Sc2Ir12B7 [P-6] was studied in r2SCAN, where its volume per atom equals 12.4 Å^3/atom.